Simulation summary

formula; method; remark; log10 impurity diffusivity [cm^2/s]
Mg in Al at 205 °C and +0.4 GPa; PBEsol barriers and modes in the five-frequency model; positive pressure is hydrostatic tension; -15.11
copper containing trace thallium at 250 °C; PBEsol barriers and modes in the five-frequency model; -; -19.15